{"formula": "monoclinic V2SeS3", "sg": "#12", "xc": "r2SCAN+rVV10", "elastic constant C11 [GPa]": 43.3, "elastic constant C12 [GPa]": 21.4, "elastic constant C13 [GPa]": 35.6, "elastic constant C22 [GPa]": 131, "elastic constant C23 [GPa]": 25.4, "elastic constant C33 [GPa]": 58.9}
{"formula": "tetragonal perovskite strontium hafnate", "case": "Li substituting for Sr (Li_Sr)", "xc": "DD-RSH-CAM", "remark": "The perfect crystal gains by a distortion that a defect or a carrier set off in another calculation, so it is probably unstable at 0 K, and these numbers are for the undistorted form", "(+1/0) level relative to the valence band maximum [eV]": 1.46, "(+1/0) level's depth below the conduction band minimum [eV]": 5.59, "(0/−1) level relative to the valence band maximum [eV]": 1.78, "(0/−1) level's depth below the conduction band minimum [eV]": 5.28}